Computed values

F6 Sn1 Ti1 [#12] / r2SCAN / electron density-of-states effective mass: 5.9 mₑ / effective conduction band density of states (300 K): 3.6e+20 cm⁻³ / energy separation between the two lowest conduction bands: 0.00 eV / hole mass: 0.94 mₑ / effective hole mass for density of states calculations: 1.6 mₑ / valence band effective density of states N_v at 300 K: 5.1e+19 cm⁻³
I8 Pa1 Zn2 [#12] / r2SCAN+rVV10 / electron density-of-states effective mass: 16 mₑ / effective conduction band density of states (300 K): 1.6e+21 cm⁻³ / energy offset of the next same-spin conduction band: 0.03 eV / effective hole mass for density of states calculations: 16 mₑ / valence band effective density of states N_v at 300 K: 1.6e+21 cm⁻³ / ΔE to next VB (same spin): 1.27 eV
C6H14ClNO3Zn [#2] / r2SCAN+rVV10 / electron density-of-states effective mass: 3.2 mₑ / effective conduction band density of states (300 K): 1.5e+20 cm⁻³ / energy separation between the two lowest conduction bands: 0.29 eV / hole mass: 4.1 mₑ / effective hole mass for density of states calculations: 7.7 mₑ / valence band effective density of states N_v at 300 K: 5.3e+20 cm⁻³
Br3 Yb1 [#148] / r2SCAN+rVV10 / electron density-of-states effective mass: 8.3 mₑ / effective conduction band density of states (300 K): 6e+20 cm⁻³ / energy offset of the next same-spin conduction band: 4.40 eV / hole mass: 2.5 mₑ / effective hole mass for density of states calculations: 4.2 mₑ / valence band effective density of states N_v at 300 K: 2.1e+20 cm⁻³
As1 Ba3 Cl1 O1 [#11] / r2SCAN+rVV10 / electron density-of-states effective mass: 1.1 mₑ / effective conduction band density of states (300 K): 2.9e+19 cm⁻³ / energy separation between the two lowest conduction bands: 0.18 eV / hole mass: 2.0 mₑ / effective hole mass for density of states calculations: 4.1 mₑ / valence band effective density of states N_v at 300 K: 2.1e+20 cm⁻³
Cs4 S5 Sb2 [#8] / r2SCAN+rVV10 / electron density-of-states effective mass: 2.6 mₑ / effective conduction band density of states (300 K): 1.1e+20 cm⁻³ / energy separation between the two lowest conduction bands: 0.26 eV / hole mass: 3.6 mₑ / effective hole mass for density of states calculations: 3.3 mₑ / valence band effective density of states N_v at 300 K: 1.5e+20 cm⁻³
Au1 Ba2 P1 [#166] / r2SCAN+rVV10 / electron density-of-states effective mass: 0.73 mₑ / effective conduction band density of states (300 K): 1.6e+19 cm⁻³ / energy separation between the two lowest conduction bands: 0.93 eV / hole mass: 4.8 mₑ / effective hole mass for density of states calculations: 17 mₑ / valence band effective density of states N_v at 300 K: 1.7e+21 cm⁻³
K1 Mo1 Na1 S4 [#11] / r2SCAN+rVV10 / electron density-of-states effective mass: 1.1 mₑ / effective conduction band density of states (300 K): 2.9e+19 cm⁻³ / energy separation between the two lowest conduction bands: 0.41 eV / hole mass: 1.6 mₑ / effective hole mass for density of states calculations: 4.0 mₑ / valence band effective density of states N_v at 300 K: 2e+20 cm⁻³
(H3O)C2O2Cl2F·5H2O [#2] / r2SCAN+rVV10 / electron density-of-states effective mass: 6.3 mₑ / effective conduction band density of states (300 K): 3.9e+20 cm⁻³ / energy separation between the two lowest conduction bands: 0.15 eV / hole mass: 18 mₑ / effective hole mass for density of states calculations: 14 mₑ / valence band effective density of states N_v at 300 K: 1.3e+21 cm⁻³
RbMnNpO6 [P312] / r2SCAN / electron density-of-states effective mass: 19 mₑ / effective conduction band density of states (300 K): 2.1e+21 cm⁻³ / energy offset of the next same-spin conduction band: 0.03 eV / hole mass: 7.3 mₑ / effective hole mass for density of states calculations: 12 mₑ / valence band effective density of states N_v at 300 K: 1e+21 cm⁻³
Cs1 Er1 S4 Si1 [#19] / r2SCAN+rVV10 / electron density-of-states effective mass: 2.8 mₑ / effective conduction band density of states (300 K): 1.2e+20 cm⁻³ / energy separation between the two lowest conduction bands: 0.00 eV / hole mass: 2.3 mₑ / effective hole mass for density of states calculations: 5.1 mₑ / valence band effective density of states N_v at 300 K: 2.9e+20 cm⁻³
C3H6K2N10O4 [#2] / r2SCAN+rVV10 / electron density-of-states effective mass: 22 mₑ / effective conduction band density of states (300 K): 2.6e+21 cm⁻³ / energy separation between the two lowest conduction bands: 0.09 eV / hole mass: 9.6 mₑ / effective hole mass for density of states calculations: 8.8 mₑ / valence band effective density of states N_v at 300 K: 6.5e+20 cm⁻³
wurtzite MgSe / r2SCAN+rVV10 / electron density-of-states effective mass: 0.22 mₑ / effective conduction band density of states (300 K): 2.5e+18 cm⁻³ / energy separation between the two lowest conduction bands: 1.19 eV / hole mass: 1.3 mₑ / effective hole mass for density of states calculations: 1.8 mₑ / valence band effective density of states N_v at 300 K: 6e+19 cm⁻³
SrAlAmO4 [I4mm] / r2SCAN / electron density-of-states effective mass: 15 mₑ / effective conduction band density of states (300 K): 1.5e+21 cm⁻³ / energy offset of the next same-spin conduction band: 2.45 eV / hole mass: 4.6 mₑ / effective hole mass for density of states calculations: 5.0 mₑ / valence band effective density of states N_v at 300 K: 2.8e+20 cm⁻³
Br2 O1 Sn2 [#12] / r2SCAN+rVV10 / electron density-of-states effective mass: 1.5 mₑ / effective conduction band density of states (300 K): 4.6e+19 cm⁻³ / energy separation between the two lowest conduction bands: 0.44 eV / hole mass: 0.50 mₑ / effective hole mass for density of states calculations: 2.3 mₑ / valence band effective density of states N_v at 300 K: 8.8e+19 cm⁻³
Co1 F6 Ni1 Zn1 [#163] / r2SCAN+U / electron density-of-states effective mass: 2.9 mₑ / effective conduction band density of states (300 K): 1.3e+20 cm⁻³ / energy offset of the next same-spin conduction band: 0.00 eV / E_CBM(opposite spin) − E_CBM: 0.01 eV / hole mass: 18 mₑ / effective hole mass for density of states calculations: 14 mₑ
Ba2AlCr2F11 [P32] / r2SCAN+U / electron density-of-states effective mass: 8.4 mₑ / effective conduction band density of states (300 K): 6.1e+20 cm⁻³ / energy offset of the next same-spin conduction band: 0.00 eV / E_CBM(opposite spin) − E_CBM: 0.09 eV / effective hole mass for density of states calculations: 31 mₑ / valence band effective density of states N_v at 300 K: 4.2e+21 cm⁻³
Al1 In1 Sr2 Te5 [#36] / r2SCAN+rVV10 / electron density-of-states effective mass: 1.7 mₑ / effective conduction band density of states (300 K): 5.7e+19 cm⁻³ / energy separation between the two lowest conduction bands: 0.13 eV / hole mass: 1.1 mₑ / effective hole mass for density of states calculations: 1.8 mₑ / valence band effective density of states N_v at 300 K: 6.1e+19 cm⁻³
Ca2 La1 O6 Ta1 [#148] / r2SCAN / electron density-of-states effective mass: 0.82 mₑ / effective conduction band density of states (300 K): 1.9e+19 cm⁻³ / energy separation between the two lowest conduction bands: 0.59 eV / hole mass: 3.7 mₑ / effective hole mass for density of states calculations: 11 mₑ / valence band effective density of states N_v at 300 K: 8.6e+20 cm⁻³
Fr2 K1 Ta1 Te4 [#121] / r2SCAN+rVV10 / electron density-of-states effective mass: 0.92 mₑ / effective conduction band density of states (300 K): 2.2e+19 cm⁻³ / energy separation between the two lowest conduction bands: 0.03 eV / hole mass: 1.2 mₑ / effective hole mass for density of states calculations: 2.0 mₑ / valence band effective density of states N_v at 300 K: 6.8e+19 cm⁻³
Ba2 Np1 S6 Sn1 [#14] / r2SCAN+rVV10 / electron density-of-states effective mass: 2.6 mₑ / effective conduction band density of states (300 K): 1e+20 cm⁻³ / energy offset of the next same-spin conduction band: 0.00 eV / E_CBM(opposite spin) − E_CBM: 0.27 eV / hole mass: 2.9 mₑ / effective hole mass for density of states calculations: 2.5 mₑ
Fe1 Ge1 O1 S1 [#19] / r2SCAN / electron density-of-states effective mass: 9.9 mₑ / effective conduction band density of states (300 K): 7.8e+20 cm⁻³ / energy offset of the next same-spin conduction band: 0.00 eV / hole mass: 1.8 mₑ / effective hole mass for density of states calculations: 2.0 mₑ / valence band effective density of states N_v at 300 K: 7.2e+19 cm⁻³
La2 Mg1 Mn1 Se5 [#36] / r2SCAN / electron density-of-states effective mass: 0.77 mₑ / effective conduction band density of states (300 K): 1.7e+19 cm⁻³ / energy offset of the next same-spin conduction band: 0.44 eV / hole mass: 1.9 mₑ / effective hole mass for density of states calculations: 1.7 mₑ / valence band effective density of states N_v at 300 K: 5.3e+19 cm⁻³
Mn3 O8 P2 [#14] / r2SCAN+U / electron density-of-states effective mass: 0.53 mₑ / effective conduction band density of states (300 K): 9.7e+18 cm⁻³ / energy offset of the next same-spin conduction band: 0.91 eV / hole mass: 6.8 mₑ / effective hole mass for density of states calculations: 6.3 mₑ / valence band effective density of states N_v at 300 K: 3.9e+20 cm⁻³
B5 Ca1 La1 O10 [#14] / r2SCAN / electron density-of-states effective mass: 29 mₑ / effective conduction band density of states (300 K): 4e+21 cm⁻³ / energy separation between the two lowest conduction bands: 0.00 eV / hole mass: 17 mₑ / effective hole mass for density of states calculations: 14 mₑ / valence band effective density of states N_v at 300 K: 1.3e+21 cm⁻³
cubic Rb3Bi [Fm-3m] / r2SCAN+rVV10 / electron density-of-states effective mass: 0.11 mₑ / effective conduction band density of states (300 K): 9.7e+17 cm⁻³ / energy separation between the two lowest conduction bands: 1.82 eV / hole mass: 1.4 mₑ / effective hole mass for density of states calculations: 6.3 mₑ / valence band effective density of states N_v at 300 K: 3.9e+20 cm⁻³
Cd1 Co1 O4 Sn1 [#74] / r2SCAN+U / electron density-of-states effective mass: 0.26 mₑ / effective conduction band density of states (300 K): 3.3e+18 cm⁻³ / energy offset of the next same-spin conduction band: 2.46 eV / hole mass: 2.5 mₑ / effective hole mass for density of states calculations: 5.1 mₑ / valence band effective density of states N_v at 300 K: 2.9e+20 cm⁻³
Ce1 F12 Rb2 Zn3 [#166] / r2SCAN / electron density-of-states effective mass: 42 mₑ / effective conduction band density of states (300 K): 6.8e+21 cm⁻³ / energy separation between the two lowest conduction bands: 0.11 eV / hole mass: 1.4 mₑ / effective hole mass for density of states calculations: 3.6 mₑ / valence band effective density of states N_v at 300 K: 1.7e+20 cm⁻³
Cs2MgGeTe4 [I-42m] / r2SCAN+rVV10 / electron density-of-states effective mass: 0.49 mₑ / effective conduction band density of states (300 K): 8.7e+18 cm⁻³ / energy separation between the two lowest conduction bands: 2.29 eV / hole mass: 0.89 mₑ / effective hole mass for density of states calculations: 1.7 mₑ / valence band effective density of states N_v at 300 K: 5.4e+19 cm⁻³
Ba3B2Se6 [C2/m] / r2SCAN+rVV10 / electron density-of-states effective mass: 2.1 mₑ / effective conduction band density of states (300 K): 7.7e+19 cm⁻³ / energy separation between the two lowest conduction bands: 0.17 eV / hole mass: 0.56 mₑ / effective hole mass for density of states calculations: 1.1 mₑ / valence band effective density of states N_v at 300 K: 2.9e+19 cm⁻³
Sc2IrO6 [P42/mnm] / r2SCAN / electron density-of-states effective mass: 2.1 mₑ / effective conduction band density of states (300 K): 7.9e+19 cm⁻³ / energy offset of the next same-spin conduction band: 0.05 eV / hole mass: 1.5 mₑ / effective hole mass for density of states calculations: 1.6 mₑ / valence band effective density of states N_v at 300 K: 5e+19 cm⁻³
Cs6 O1 Te2 [#225] / r2SCAN+rVV10 / electron density-of-states effective mass: 0.39 mₑ / effective conduction band density of states (300 K): 6.2e+18 cm⁻³ / energy separation between the two lowest conduction bands: 0.50 eV / hole mass: 1.1 mₑ / effective hole mass for density of states calculations: 2.0 mₑ / valence band effective density of states N_v at 300 K: 7.3e+19 cm⁻³